Simulation summary

AsCl3 (space group R-3), at 1.5 GPa | rev-vdW-DF2 | volume 25 Å³/atom
Y(TeO₃)Cl (space group Pnma, no. 62) | r2SCAN meta-GGA | volume 20 Å³/atom
CsPtHCl₆ (space group P1, no. 1) | r2SCAN+rVV10 | volume 27 Å³/atom
Cu2BeSiTe4 (space group I-42m) | HSEsol | volume 24 Å³/atom